{"compound": "zeta-Ti4N3", "method": "MEAM (force field)", "unit cell volume (hexagonal axes) [Å³]": 223.0, "number of atoms in the cell": 21}
{"compound": "TiMn2", "space_group": "P63/mmc", "method": "DFT (PBEsol)", "volume of the conventional unit cell (12 atoms) [Å³]": 146.1}
{"compound": "orthorhombic SnHgCu2Se2Te2", "space_group": "Fmm2, orthorhombic", "method": "DFT (r2SCAN)", "volume of the conventional unit cell [Å³]": 878.3, "number of atoms in the cell": 32}
{"compound": "trigonal Mo2F", "space_group": "P-3m1, trigonal", "method": "DFT (r2SCAN)", "unit-cell volume [Å³]": 39.72, "number of atoms in the cell": 3}
{"compound": "fluorapatite (calcium fluoride phosphate)", "method": "r2SCAN, at 300 K with vibrations", "volume of the conventional unit cell [Å³]": 529.2, "number of atoms in the cell": 42}
{"compound": "AlIn3Ga2Te6", "space_group": "Cm", "method": "DFT (LDA)", "volume of the unit cell (24 atoms) [Å³]": 637.1, "volume per atom [Å³]": 26.54}
{"compound": "rock salt hafnium nitride", "method": "RPBE", "cell volume V (8 atoms) [Å³]": 95.16}
{"compound": "tetragonal IrNaK2O4", "space_group": "I-4, tetragonal", "method": "DFT (r2SCAN)", "unit cell volume (16 atoms) [Å³]": 267.0}
{"compound": "V2Mo2Cr", "space_group": "Cmcm", "method": "DFT (r2SCAN)", "unit cell volume [Å³]": 279.4, "number of atoms in the cell": 20}
{"compound": "cubic BiFe6Y12", "space_group": "Im-3, cubic", "method": "DFT (r2SCAN)", "unit cell volume (Z = 2) [Å³]": 961.4}
{"compound": "wurtzite cadmium telluride", "space_group": "P6_3mc, hexagonal", "method": "SevenNet-l3i5 (machine-learned potential)", "volume of the conventional unit cell [Å³]": 145.6, "number of formula units Z": 2}
{"compound": "Nb2O2IBr3", "space_group": "P1", "method": "DFT (LDA)", "remark": "doubtful", "unit cell volume (8 atoms) [Å³]": 175.6}